Calculated properties

[rSCAN] Si3Ge5 (P-43m): cell volume = 173.9 Å³, number of formula units Z = 1
[DFT-r2SCAN] Sn2SiGeO8 (I-4m2, No. 119): unit-cell volume = 263.8 Å³, number of formula units Z = 2
[DFT (LDA)] Ca3CO (Pm-3m, No. 221): volume of the unit cell = 86.42 Å³, number of formula units Z = 1
[DFT-r2SCAN] calcium titanium tin oxide Ca2TiSnO6 (R3, No. 146): unit cell volume (hexagonal axes, Z = 3) = 382.5 Å³
[DFT-r2SCAN] barium zirconium titanium oxide Ba2ZrTiO6 (P4/mmm, No. 123): unit cell volume = 138.1 Å³, number of formula units Z = 1
[HSEsol] silver bromide Ag2Br3 (P-1, No. 2): conventional cell volume (10 atoms) = 268.2 Å³
[r2SCAN+SOC] intermetallic Ir2Rh (P-3m1, No. 164): unit cell volume = 42.18 Å³, number of formula units Z = 1, volume per atom = 14.06 Å³
[DFT-r2SCAN] CsHgBi (Cmcm): volume of the conventional unit cell = 573.6 Å³, number of atoms in the cell = 12